Computed values

V$_{5}$Pd [No. 12]; r2SCAN+SOC (remark: doubtful: it includes the strain energy of another functional's geometry); ΔH$_{f}$: -0.1 eV/atom
MgZrAu$_{2}$ [No. 194]; DFT (r2SCAN); ΔH$_{f}$: -0.6 eV/atom
ScMg$_{2}$Cu [No. 139]; DFT (r2SCAN); ΔH$_{f}$: -0.1 eV/atom
ZnFeSi$_{2}$O$_{6}$ [No. 15]; r2SCAN+U; ΔH$_{f}$: -2.5 eV/atom
Ta$_{2}$Zn$_{3}$Al$_{14}$Si [No. 166]; DFT (r2SCAN); ΔH$_{f}$: 0.0 eV/atom
Mo$_{2}$SiS$_{6}$ [No. 39]; r2SCAN+rVV10; ΔH$_{f}$: -0.9 eV/atom
Lu2ThS3 [P-3m1]; DFT (r2SCAN); ΔH$_{f}$: -2.1 eV/atom
ordered CeSb$_{0.8}$As$_{0.2}$ [No. 139]; r2SCAN+rVV10; ΔH$_{f}$: -1.4 eV/atom